DFT results

r2SCAN+D4 run on Sb₁₀S₃ (#166) finished: density = 5.91 g/cm³, states at Fermi level = 0.08 per eV per atom
DFT-r2SCAN run on Mg7MnO8 (P4/mmm) finished: density = 3.864 g/cm³, mean distance to the nearest neighbour = 2.096 Å, lattice constant a = 4.233 Å, lattice constant c = 8.470 Å, mean distance from the Mn site to its 6 nearest neighbours = 2.141 Å
DFT-PBEsol run on iron monoaluminide (#62) finished: density = 5.553 g/cm³, mean distance to the nearest neighbour = 2.510 Å, lattice constant a = 4.605 Å, lattice constant b = 4.183 Å, lattice constant c = 5.143 Å, mean distance from the Al site to its 2 nearest neighbours = 2.533 Å; vs experimental value: FeAl (Pm-3m): density 5.6 g/cm³
r2SCAN+U run on nickel orthotellurate (#146) finished: density = 6.36 g/cm³, energy above competing phases = -39 meV/atom
r2SCAN+rVV10 run on GdPb₃ (#221) finished: density = 11.47 g/cm³, energy above competing phases = 3 meV/atom, cohesive energy = 3.80 eV/atom, states at Fermi level = 0.67 per eV per atom
r2SCAN+rVV10 run on HgGeMoBr₆ (#2) finished: density = 4.75 g/cm³, energy above competing phases = 34 meV/atom, cohesive energy = 2.80 eV/atom
r2SCAN+rVV10 run on Ta₆W₅Rh (#71) finished: density = 17.67 g/cm³, energy above competing phases = 5 meV/atom, cohesive energy = 8.35 eV/atom, states at Fermi level = 0.45 per eV per atom
DFT-r2SCAN run on B2 LaMg (Pm-3m) finished: density = 4.30 g/cm³, energy above competing phases = -8 meV/atom, cohesive energy = 2.95 eV/atom
DFT-r2SCAN run on NbPb2 (Fddd) finished: density = 11.54 g/cm³, mean distance to the nearest neighbour = 2.957 Å, lattice constant a = 5.865 Å, lattice constant b = 10.05 Å, lattice constant c = 19.81 Å, mean distance from the Nb site to its 10 nearest neighbours = 2.994 Å
r2SCAN+D3(BJ) run on ordered LaSe₀.₅S₀.₅At (#8) finished: density = 5.933 g/cm³, mean distance to the nearest neighbour = 3.085 Å, mean distance from S to its 4 nearest neighbours = 2.905 Å, mean distance from Se to its 4 nearest neighbours = 2.905 Å
r2SCAN+rVV10 run on amorphous Sb₄₈Te₅₂ (remark: a learned potential made the glass) finished: density = 5.86 g/cm³
DFT-r2SCAN run on CaPtCd₂ (#63) finished: density = 8.60 g/cm³, energy above competing phases = -20 meV/atom, cohesive energy = 3.10 eV/atom, states at Fermi level = 0.48 per eV per atom